1. TaSr3As3O (space group Pnma, no. 62): r2SCAN+rVV10 ΔE_hull 0.0 meV atom⁻¹, E_coh 4.97 eV atom⁻¹, ρ_calc 5.15 g/cm^3, ΔE_f with SOC -1.694 eV atom⁻¹
2. PaAgCsS3 (space group Cmcm, no. 63): r2SCAN+rVV10 ΔE_hull 53 meV atom⁻¹, E_coh 4.83 eV atom⁻¹, ρ_calc 5.68 g/cm^3, ΔE_f with SOC -1.482 eV atom⁻¹
3. C12H14Cl2N2Zn (space group C2/c, no. 15): r2SCAN+rVV10 ΔE_hull 134 meV atom⁻¹, E_coh 4.71 eV atom⁻¹, ρ_calc 1.67 g/cm^3
4. GaMg3As3 (space group Pnma, no. 62): r2SCAN meta-GGA ΔE_hull 115 meV atom⁻¹, E_coh 2.95 eV atom⁻¹, ρ_calc 4.33 g/cm^3
5. NaBiSiS4 (space group P21/c): r2SCAN meta-GGA ΔE_hull 1 meV atom⁻¹, E_coh 3.67 eV atom⁻¹, ρ_calc 3.78 g/cm^3, ΔE_f with SOC -0.788 eV atom⁻¹
6. RhLiSe2 (space group P-3m1, no. 164): r2SCAN meta-GGA ΔE_hull 0.0 meV atom⁻¹, E_coh 3.89 eV atom⁻¹, ρ_calc 6.17 g/cm^3
7. PuFeSrO6 (space group P-31c, no. 163): r2SCAN+U ΔE_hull 101 meV atom⁻¹, ρ_calc 6.08 g/cm^3
8. CrInSr3O6 (space group R-3c, no. 167): r2SCAN+U ΔE_hull 0.0 meV atom⁻¹, ρ_calc 5.76 g/cm^3
9. PuHIBr (space group R3m, no. 160): r2SCAN+rVV10 ΔE_hull 3 meV atom⁻¹, E_coh 3.62 eV atom⁻¹, ρ_calc 7.33 g/cm^3
10. ZnTiF6 (zinc hexafluorotitanate) (space group Fm-3m, no. 225): r2SCAN meta-GGA ΔE_hull 8 meV atom⁻¹, E_coh 4.70 eV atom⁻¹, ρ_calc 3.24 g/cm^3
11. SrSb2O6 (strontium metaantimonate) (space group P6_3/mcm, no. 193): r2SCAN meta-GGA ΔE_hull 0.0 meV atom⁻¹, E_coh 4.74 eV atom⁻¹, ρ_calc 5.40 g/cm^3, ΔE_f with SOC -2.068 eV atom⁻¹
12. TiPtS4 (space group C2/m, no. 12): r2SCAN+rVV10 ΔE_hull 81 meV atom⁻¹, E_coh 4.79 eV atom⁻¹, ρ_calc 5.29 g/cm^3, ΔE_f with SOC -0.901 eV atom⁻¹